First-principles data

Cd2Si2Sb3P [C2]; HSE06 hybrid DFT; volume of the conventional unit cell: 443.0 Å³; number of atoms in the cell: 16
NiCu [C2/m]; DFT (PBEsol); volume of the conventional unit cell: 86.10 Å³; number of formula units Z: 4; volume per atom: 10.76 Å³
Pt3IrSi4 [Pm, monoclinic]; MACE-MPA-0 (machine-learned potential); volume of the conventional unit cell (Z = 1): 120.2 Å³
BaPd2Sn2 [C2/m, monoclinic]; MACE-MPA-0 (machine-learned potential); volume of the conventional unit cell: 261.7 Å³; number of atoms in the cell: 10; volume per atom: 26.17 Å³
TbPtC2 [Amm2, orthorhombic]; DFT (PBEsol); volume of the conventional unit cell: 108.4 Å³; number of atoms in the cell: 8; volume per atom: 13.55 Å³
NaAlAsH [P63mc, hexagonal]; DFT-LDA; volume of the conventional unit cell (Z = 2): 142.3 Å³
Si2GeO6 [C2, monoclinic]; MACE-MPA-0 (machine-learned potential); volume of the conventional unit cell (Z = 2): 244.8 Å³
Pd [Fm-3m]; GFN1-xTB (tight binding); volume of the conventional unit cell (4 atoms): 63.31 Å³; volume per atom: 15.83 Å³
PbSnAs2 [R3m, rhombohedral]; revPBE+D3(BJ); volume of the conventional unit cell (hexagonal axes): 399.9 Å³; number of formula units Z: 3
L21 NbRu2Al; MS1; volume of the conventional unit cell: 232.3 Å³; number of formula units Z: 4
Cu2CoAl4 [P4/mmm, tetragonal]; DFT (PBEsol); volume of the conventional unit cell (Z = 1): 94.76 Å³
RhCo3 [P4/mmm, tetragonal]; MACE-MPA-0 (machine-learned potential); volume of the conventional unit cell: 47.74 Å³; number of atoms in the cell: 4
Co2Pt3Cu [P4/mmm, tetragonal]; DFT (PBEsol); volume of the conventional unit cell: 78.39 Å³; number of formula units Z: 1
diamond (C); r2SCAN meta-GGA; volume of the conventional unit cell (8 atoms): 45.12 Å³
AlPS4 [P-42c, tetragonal]; r²SCAN+D4; volume of the conventional unit cell (Z = 2): 291.7 Å³
SnSi6C7 [R3m, rhombohedral]; DFT (PBEsol); volume of the conventional unit cell (hexagonal axes, 42 atoms): 466.2 Å³